First-principles data

[optB86b-vdW+SOC] Ba2FeO6Zr (space group Fm-3m, cubic) (remark: other calculations of this phase find no net moment): magnetic moment = 2.00 μB per formula unit